We ran r²SCAN + SOC on SrV2O6 (space group P-31m) and found that its thermopower S (undoped, a direction, 900 K) is -621 uV/K and its Seebeck tensor component S_cc at 900 K without doping is 1277 uV/K.
When the N_S defect in Li3PaS4 (space group P2/c) is calculated with r²SCAN, against HSE06's band edges, the E_C − E_D is 1.51 eV, the acceptor level position above E_v is 1.27 eV, the defect luminescence band maximum is 1.28 eV and the classical carrier capture barrier ΔE_b is 0.67 eV.
When amorphous Sn25.5Al5.2Ga4.2O65.1 is calculated with r²SCAN+rVV10 (remark: a learned potential made the glass), the mass density is 6.134 g/cm3, the E is 128.867 GPa, the average cation coordination is 5.638, the mean bond length is 2.024 Å and the formation energy is -1.950 eV atom⁻¹.
We ran r²SCAN+U on goethite (ferric oxyhydroxide) and found that its shortest O–H distance is 0.98 Å and its shortest Fe–O distance is 1.93 Å.
We ran r²SCAN+SOC on Mg2PbSe4 (space group I-42m) and found that its hole effective mass (harmonic mean over directions) is 0.433 m_0.
When Ni2Sn2Al (space group P-3m1) is calculated with DFT-HSE06, the density of states N(E) averaged over approximately E_F ± 0.4 eV is 0.320 states/eV per atom.
When NbRhSb (space group F-43m) is calculated with DFT-PBEsol, the density of states N(E) averaged over approximately E_F ± 0.2 eV is 1.434 states/eV per atom, the average Fermi velocity is 2.083 10⁵ m/s, the shear modulus (VRH average) is 40.89 GPa, the Young's modulus E in the Hill approximation is 113.7 GPa, the elastic constant C11 is 224.5 GPa and the elastic constant C12 is 145.7 GPa.
When a P-62m Pd2Ge(10-10)/Fm-3m HfN(100) stack is calculated with r²SCAN+rVV10, the work of separation W_sep is 2.70 J/m², the minimum interfacial distance is 2.19 Å and the work function difference (film minus the substrate) is 2.56 eV.
We ran DFT-PBEsol on the (111) surface plane of RuSn4 (space group Ccce) and found that its specific surface energy is 0.77 J/m².
We ran DFT-r2SCAN on CeRhAsN (space group P4/nmm) and found that its real permittivity ε′ at 633 nm is 8.1 and its imaginary permittivity ε″ at 633 nm is 18.
We ran r²SCAN+rVV10 on Os2OCl8 (space group C2/m) and found that its conduction-band density-of-states effective mass is 7.8 m_0, its effective density of states in the conduction band at room temperature is 5.5e+20 cm^-3, its energy offset of the next same-spin conduction band is 0.04 eV, its hole eff. mass is 4.6 m_0, its hole density-of-states effective mass is 4.3 m_0 and its N_V (300 K) is 2.2e+20 cm^-3.
We ran DFT-r2SCAN on BaMg4Ag4 (space group I4/m) and found that its incompressibility is 43 GPa.
We ran DFT-PBEsol on a neutral Y vacancy (next to 2 Sn, 6 Y and 6 Zn) in Y6Zn5Sn (space group Immm) (24-atom cell) and found that its average nearest-neighbor outward relaxation at the defect site is -0.217 Å and its greatest distance moved by any host atom is 0.680 Å.
We ran DFT-r2SCAN on La2Mg4NiAu (space group Amm2) and found that its N(E_F) is 0.49 per eV per atom.
We ran r²SCAN with HSE06 band edges on Al on Zr's site in CaZrV2O8 (space group I-4m2) (in the growth that favours it most) and found that its formation energy at the VBM for charge state +2 is 2.89 eV, its formation energy at the VBM for charge state 0 is 3.92 eV and its formation energy at the VBM for charge state -1 is 4.96 eV.
We ran the Bethe-Salpeter equation (on r²SCAN's bands) on Rb12Th6Se19 (space group P-1) and found that its BSE binding energy of the lowest singlet exciton is 0.844 eV, its first bright exciton energy above S_1 is 812 meV, its energy of the first non-dark singlet exciton relative to the lowest singlet is 548 meV, its total oscillator strength of the lowest bright exciton is 0.09 per nm³, its oscillator strength of the first bright exciton along its strongest polarization direction is 0.3 per nm³ and its E(S_1) − E(T_1) is 396.5 meV.